Calculations on Tl vacancy in TlCuThSe3 [Cmcm] with DD-RSH-CAM yield a (0/−1) thermodynamic transition level above the valence band edge of 0.03 eV and a (0/−1) thermodynamic transition level below the conduction band edge of 2.31 eV.

With r2SCAN, we obtain for IrGa2Sn [Cmcm, orthorhombic] an electron occupation of the 5s subshell per tin atom of 1.4, a mean energy of the filled tin 5s states measured from the Fermi level of -7.44 eV, an electron occupation of the 5p subshell per tin atom of 2.2 and a mean energy of the filled tin 5p states measured from the Fermi level of -4.46 eV.

With r2SCAN, we obtain for Mn4P6N12S [I-43m, cubic] an average QTAIM charge of Mn of 1.39 e, an average QTAIM charge of P of 3.65 e, an average QTAIM charge of N of -2.18 e and an average QTAIM charge of S of -1.27 e.

With r2SCAN+rVV10, we obtain for cubic CaS (100)/orthorhombic RuAl2 (001) a work of separation per unit area of 0.846 J m⁻², a shortest nearest-neighbor distance across the interface of 2.58 angstrom and a dipole potential step across the interface of -1.82 eV.

Calculations on Ti2Nb4C3Sb3 [C2/c] with r2SCAN yield a Ti 3d projected DOS at the Fermi level (states/eV per Ti atom) of 0.48, a Nb 4d projected DOS at the Fermi level (states/eV per Nb atom) of 0.44, a C 2p projected DOS at the Fermi level (states/eV per C atom) of 0.084, a Sb 5s projected DOS at the Fermi level (states/eV per Sb atom) of 0.022 and a Sb 5p projected DOS at the Fermi level (states/eV per Sb atom) of 0.22.

With r2SCAN+rVV10 with HSE06 band edges, we obtain for the cubic BeTe (110)/tetragonal AgGaTe2 (101) heterointerface a VBO (BeTe − AgGaTe2) of -0.27 eV and a CBO (BeTe − AgGaTe2) of 1.05 eV.

With r2SCAN+rVV10, we obtain for BaPdCl4 [Pbcn] an energy above the convex hull of 16 meV per atom, a cohesive energy of the solid of 3.84 eV per atom and a density of 4.02 g/cm3.

With r2SCAN, we obtain for TaCo4Ge4 [P21/m, monoclinic] a computed bandgap energy of 0.00 eV.

Calculations on hexagonal InGaO3 (11-20)/tetragonal Ba2CaWO6 (001) with r2SCAN+rVV10 yield a work of separation per unit area of 2.04 J m⁻², a shortest nearest-neighbor distance across the interface of 1.90 angstrom and a dipole potential step across the interface of 2.63 eV.

Calculations on SrZnGe [P-6m2, hexagonal] with r2SCAN yield a volume per atom of 24.7 Å³ per atom.

Calculations on a Cu (111)/thortveitite-type Y2Si2O7 (110) stack with r2SCAN+rVV10 yield an interlayer distance at the interface of 2.10 angstrom.

Calculations on FrLiTe [P4/nmm] with r2SCAN shifted to the HSE06 gap with spin–orbit coupling yield a long-wavelength index of refraction of 2.21, an optical dielectric constant of 4.89, a real part of the complex refractive index at 589 nm of 2.39, a birefringence in the long-wavelength limit of 0.020, a double refraction for 589 nm light of 0.035 and an E_onset (direct absorption, α = 1/μm) of 2.55 eV.

With r2SCAN+rVV10, we obtain for GaBi [Fmmm] a L* value of 93, a color coordinate a* of -1, a CIELAB b* of 2 and a CIELAB chroma C* of 3.

With r2SCAN, we obtain for NaYbSiO4 [Pnma, orthorhombic] a magnitude of the Yb spin magnetic moment with spin-orbit coupling of 0.87 Bohr magnetons and a spin contribution to the total magnetic moment with SOC of 0.92 μB per formula unit.

With r2SCAN, we obtain for RuRh6Pd [P4/mmm, tetragonal] a Ru 4d projected DOS at the Fermi level (states/eV per Ru atom) of 1.14, a Rh 4d projected DOS at the Fermi level (states/eV per Rh atom) of 1.09 and a Pd 4d projected DOS at the Fermi level (states/eV per Pd atom) of 0.78.

With r2SCAN, we obtain for Cu2AgZn [Cmcm, orthorhombic] a Cu-site Vzz of 0.91 ×10²¹ V/m², a η of the EFG at Cu of 0.60, a Cu quadrupolar coupling constant CQ (absolute value) of 4.84 MHz, a highest-frequency Cu NQR line of 2.56 MHz, an Ag-site Vzz of -1.87 ×10²¹ V/m² and a η of the EFG at Ag of 0.21.

With r2SCAN with HSE06 band edges, we obtain for a substitutional Sn impurity at the In site in garnet-type Ca3In2Si3O12 (at the allowed chemical potentials that minimize its formation energy) a formation energy with the Fermi level at midgap of -0.57 eV.

Calculations on Ti6PdSe2 [P-62m, hexagonal] with r2SCAN yield a C_abs/V of a small sphere in water (400–700 nm) of 14 μm²/μm³ and a C_abs/V of a small sphere in water (700–1350 nm) of 3.8 μm²/μm³.

With r2SCAN, we obtain for V5GeSi2 [I4/mcm] a L* value of 77, a color coordinate a* of 0.00, a CIELAB b* of 3 and a CIELAB chroma C* of 3.

With optB86b-vdW, we obtain for Hf3Zr3PtPd [R3] (1 + 1 superlattice) a computed bandgap energy of 0.00 eV.

Calculations on a neutral W vacancy (site 2 of 3) in NbW6Mo [P4/mmm] (32-atom cell, from the pure elements) with PBEsol yield a formation energy E_f of 4.49 eV.

Calculations on TaTiMn4 [F-43m, cubic] with r2SCAN (remark: doubtful) yield a bulk modulus K of 186 GPa.

With r2SCAN, we obtain for Cr2Pt5Al [Pbam, orthorhombic] an average QTAIM charge of Cr of 1.11 e, an average QTAIM charge of Pt of -0.88 e and an average QTAIM charge of Al of 2.15 e.

With r2SCAN+U, we obtain for the (110) face of WSi2O6 [C2/c, monoclinic] (terminated by O over WO) an energy of occupied surface states above the valence band maximum of 0.19 eV and a direction-averaged surface stress (tensile positive) of 2.4 N/m.